Simulation summary

Q: What does r²SCAN give for Hg3S2I2 [Imma]?
A: The bandgap (r2SCAN, SOC not included) is 1.88 eV.
In the lab, it shows a band gap of 2.25 eV (indirect).

Q: What does r²SCAN give for Sc2Zn3Ge3 [Pmmm]?
A: The ωp is 5.54 eV, the Fermi velocity vF (rms) is 7.36 ×10⁵ m/s, the interconnect figure of merit ρλ is 13.0 ×10⁻¹⁶ Ω m², the lowest Drude plasma frequency is 5.40 eV, the maximum Drude plasma frequency is 5.71 eV and the ρ0λ along the best axis is 12.4 ×10⁻¹⁶ Ω m².

Task: estimate the r2SCAN with HSE06 band edges result for a nitrogen-on-sulfur substitution in Dy3AgGeS7 [P63] (Wyckoff 6c, x = 0.1, y = 0.58, z = 0.65, in the chemical potential limit that most favors the defect) (remark: further charges may be stable).
Answer: E_form at the VBM (q = +3) 1.98 eV, E_form at the VBM (q = +2) 2.63 eV, E_form at the VBM (q = +1) 3.26 eV and E_form at the VBM (q = -1) 3.58 eV

Task: estimate the r2SCAN+rVV10 result for SnSe(010) (Cmcm) grown on cubic GaP(110).
Answer: work of separation (WoS) 0.40 J m⁻², d_min (film–substrate) 2.92 Å and interface dipole (ID) -0.27 eV

Q: What does r²SCAN give for Ti2CrAl [P4/mmm]?
A: The Ti 3d PDOS at EF (states/eV/Ti atom) is 0.40, the Cr 3d PDOS at EF (states/eV/Cr atom) is 0.59 and the Al 3p PDOS at EF (states/eV/Al atom) is 0.11.

Task: estimate the r2SCAN+SOC result for holes in CaBi3O6 [R-3] (remark: The undoped crystal's own electrons and holes change the coefficient by 10 μV/K or more up to 10²¹ per cm³ at 300 K, up to 10²¹ at 600 K and up to 10²¹ at 900 K, and the second set's often at heavier doping and lower temperature too. Those values hang on the overlap, and on giving electrons and holes the same relaxation time. r2SCAN can close a real gap. HSE06 gives these bands no gap).
Answer: thermopower at 300 K for a doping level of 1e+18 cm⁻³ 10 μV K⁻¹, thermopower at 300 K for a doping level of 1e+19 cm⁻³ 10 μV K⁻¹, thermopower at 300 K for a doping level of 1e+20 cm⁻³ 9 μV K⁻¹ and thermopower at 300 K for a doping level of 1e+21 cm⁻³ 4 μV K⁻¹

Q: What does HSE06+D3(BJ) give for a sheet of Hf2VS4Te2 [C2/m] (1 layer)?
A: The net magnetic moment μ is 0.2 μ_B/atom.

Task: estimate the r²SCAN result for delta-uranic oxide.
Answer: net magnetic moment μ 0.0 μ_B/atom

Q: What does r2SCAN+rVV10 give for Sb3Br2F16 [C2/c]?
A: The saturation magnetization is 0.035 T.

Task: estimate the r2SCAN+rVV10 result for BaSnSb [P4/nmm].
Answer: average volume per atom 38 Å^3/atom

Task: estimate the r2SCAN+D3(BJ) result for Hf2VSe4Te2 [C2/m] (under an applied pressure of 3 GPa).
Answer: net magnetic moment μ 0.2 μ_B/atom

Task: estimate the LDA result for AlGa2P2Sb [Cm] ((100) plane strained biaxially by +2%).
Answer: average volume per atom 23 Å^3/atom

Task: estimate the r²SCAN result for Ca2Y2In3 [R-3m].
Answer: ρλ figure of merit along the worst transport axis 31.4 ×10⁻¹⁶ Ω m²

Q: What does r²SCAN give for copper(II) metavanadate [C2/c]?
A: The bulk modulus is 68 GPa.

Q: What does r2SCAN, against HSE06's band edges give for Rh on Ti's site in TiGeO4 [Cmmm]?
A: The donor ionization energy ΔED from the conduction band edge is 2.02 eV, the acceptor ionisation energy (EA − EV) is 1.61 eV and the deepest defect transition level, from the nearer of the VBM and CBM is 1.28 eV.

Q: What does r2SCAN+rVV10 give for Sb(0001) on IrO2(110) (rutile structure) (remark: this method failed its lab check)?
A: The interfacial cleavage energy is 1.41 J m⁻², the work of adhesion Wad (at most 2γ_metal) is 0.60 J m⁻² and the Young's contact angle is 0 deg.

Task: estimate the r2SCAN with HSE06 band edges result for an indium-on-zinc substitution in zinc diselenite [Pbcn] (chemical potentials set by the host's decomposition products) (remark: further charges may be stable).
Answer: formation energy ΔEf with the Fermi level at the center of the bandgap 0.75 eV

Q: What does r²SCAN give for Cu2AuGa2 [C2/m]?
A: The minimum Cu–Cu interatomic distance is 2.39 Å, the shortest Cu–Ga bond length is 2.43 Å and the shortest Cu–Au bond length is 2.63 Å.

Q: What does r²SCAN give for MgNi4Ga8 [I4/mmm]?
A: The DOS(EF) is 0.37 per eV per atom.

Q: What does PBEsol give for GaBNP [Pmc21]?
A: The calculated band gap is 0.3 eV.

Q: What does r²SCAN give for Y3RhIn5 [P-62m]?
A: The optical reflectivity R at 450 nm is 51 %, the optical reflectivity R at 550 nm is 49 %, the optical reflectivity R at 633 nm is 55 % and the optical reflectivity R at 650 nm is 53 %.

Task: estimate the r²SCAN result for NaLaMgTeO6 [P21/m].
Answer: formation energy relative to the convex hull 0.0 meV per atom, cohesive energy per atom 5.02 eV per atom, density ρ 5.61 g/cc and heat of formation with spin-orbit effects included -2.408 eV per atom

Task: estimate the r²SCAN result for TiMn2Fe [F-43m].
Answer: optical reflectivity R at 450 nm 60 %, optical reflectivity R at 550 nm 60 %, optical reflectivity R at 633 nm 60 % and optical reflectivity R at 650 nm 61 %

Task: estimate the r2SCAN+rVV10 result for tristrontium diantimonide [I-42d].
Answer: avg. Bader vol. (Sr) 23.1 Å^3 and avg. Bader vol. (Sb) 58.9 Å^3

Task: estimate the r2SCAN+U result for AgMo3O6(PO4)2 [P21/m].
Answer: O 2p orbital occupancy per atom 4.8 and occupied O 2p band center relative to the valence band maximum -3.84 eV

Task: estimate the MACE-MPA-0 (machine-learned potential) result for BiAg2GaS4 [I-4].
Answer: frequency of the lowest Γ-point optical mode (negative values denote imaginary frequencies) 24.81 cm-1

Q: What does rMS-RPBEl give for ZrPdAg [I4mm]?
A: The ΔHf is -0.5 eV per atom.

Q: What does PET-OMat-S (machine-learned potential) give for TiMo4Ru [C2/m] (remark: without LO-TO splitting)?
A: The maximum zone-center phonon frequency (no LO-TO splitting) is 279 cm-1.

Q: What does r2SCAN+U give for Cs3FeO3 [P21/c]?
A: The ratio of bulk modulus to shear modulus is 2.44, the longitudinal wave speed cL is 2.93 km s⁻¹, the transverse sound velocity is 1.51 km s⁻¹, the average speed of sound is 1.69 km s⁻¹, the TD is 175 K and the minimum lattice thermal conductivity κ_min is 0.40 W/m-K.

Q: What does r²SCAN give for MgTiIr4Zn2 [P4/mmm]?
A: The Ti 3d orbital occupancy per atom is 2.8, the Ti 3d-band center vs. EF (occupied states) is -2.68 eV, the Ir 5d orbital occupancy per atom is 8.3, the Ir 5d-band center vs. EF (occupied states) is -2.49 eV, the Zn 3d orbital occupancy per atom is 10 and the Zn 3d-band center vs. EF (occupied states) is -6.80 eV.

Task: estimate the r2SCAN+U+rVV10 result for C4H8N2NiO6 [P21/c].
Answer: net magnetic moment μ 0.0 μ_B/atom

Task: estimate the r²SCAN result for YCuIn [P-62m].
Answer: bulk modulus 83 GPa